DFT results

Within r2SCAN+U, NiScRhO5 (Pbam) is found to have a volume of 10 Å³/atom.
Within HSE06+SOC, holes in zirconium germanate (ZrGeO4) (I41/amd) is found to have a Seebeck coefficient at 900 K (doping 1e+18 per cm³) of 858 μV/K, a Seebeck coefficient at 900 K (doping 1e+19 per cm³) of 659 μV/K, a Seebeck coefficient at 900 K (doping 1e+20 per cm³) of 461 μV/K and a Seebeck coefficient at 900 K (doping 1e+21 per cm³) of 265 μV/K.
RaSrCaFeSe6 (F-43m) was studied in r2SCAN+rVV10, where its volume equals 27 Å³/atom.
Within DFT (r2SCAN), EuAuAs (P63/mmc) is found to have a permittivity at 633 nm (ε1) of 15 and a permittivity at 633 nm (ε2) of 12.
beta-nickel oxalate was studied in GW (G₀W₀@r2SCAN), where its computed least direct gap equals 5.39 eV, its computed band gap with spin-orbit coupling equals 5.34 eV, its quasiparticle weight at valence top equals 0.71 and its quasiparticle weight at conduction bottom equals 0.78.
LiBrF4 (I-4) was studied in DFT (r2SCAN), where its electron density of states mass equals 4.2 m_e, its effective density of conduction states at 300 K equals 2.2e+20 per cm³, its distance to the next conduction band equals 0.36 eV, its hole mass equals 5.4 m_e, its hole density of states mass equals 5.5 m_e and its effective density of valence states at 300 K equals 3.2e+20 per cm³.
LaCu2In2 (P4/nmm) was studied in r2SCAN+rVV10, where its volume equals 21 Å³/atom.
Within r2SCAN+U, Cu3CoO6 (Cmmm) is found to have a site moments (Co) of -2.12 μB.